compound, symmetry, system, functional, remark, result
HgSiSe3, #2, -, r2SCAN+rVV10, -, electron density-of-states effective mass 2.7 m_e; effective density of states in the conduction band at 300 K 1.1e+20 cm^-3; splitting between the lowest and second-lowest conduction bands 0.36 eV; effective mass (holes) 1.1 m_e; mdh* 2.8 m_e; effective valence band density of states (300 K) 1.2e+20 cm^-3
hexagonal zinc telluride, #186, "V_Zn, in the growth environment that most promotes this defect", r2SCAN+rVV10 with HSE06 band edges, -, formation energy in the +2 charge state with the Fermi level at the valence band maximum 2.64 eV; formation energy in the 0 charge state with the Fermi level at the valence band maximum 2.06 eV; formation energy in the -1 charge state with the Fermi level at the valence band maximum 2.09 eV; formation energy in the -2 charge state with the Fermi level at the valence band maximum 2.47 eV
cadmium selenide (CdSe), #136, strained +3.6% in shear between [110] and [001], r²SCAN, without LO-TO splitting, ω_max(Γ) 191 1/cm
BiSnIrO6, #163, -, r²SCAN, -, Bi 6s PDOS at EF (states/eV/Bi atom) 0.031; Bi 6p PDOS at EF (states/eV/Bi atom) 0.071; Sn 5s PDOS at EF (states/eV/Sn atom) 0.050; Sn 5p PDOS at EF (states/eV/Sn atom) 0.026; Ir 5d PDOS at EF (states/eV/Ir atom) 1.60; O 2p PDOS at EF (states/eV/O atom) 0.20
SrCr2As2(101) surface, #139, As termination above Cr, r²SCAN, -, surface formation energy 1.0 J m-2
amorphous Ge8S66Sb26, -, -, r2SCAN+rVV10, a learned potential made the glass, harmonic specific heat at 500 K 0.410 kJ/(kg K); harmonic specific heat at 600 K 0.415 kJ/(kg K)
Cu2MnTe2, F-43m, -, r²SCAN, -, modulus of elasticity in shear 22 GPa; Young's modulus of elasticity 60 GPa
C15H18ClNO2, #2, -, r2SCAN+rVV10, -, effective hole mass mh along the reciprocal axis a* 7.0 m_e